[DFT (r2SCAN)] CeEr3S6 (P21/m): net magnetic moment excluding Er 4f moments = 1 μB per formula unit, magnetization excluding the Er 4f moments = 0.050 T
[DFT (r2SCAN)] monoclinic Na3CeEr2S6 (sodium cerium erbium sulfide) (C2/m): net magnetic moment excluding Er 4f moments = 0.00 μB per formula unit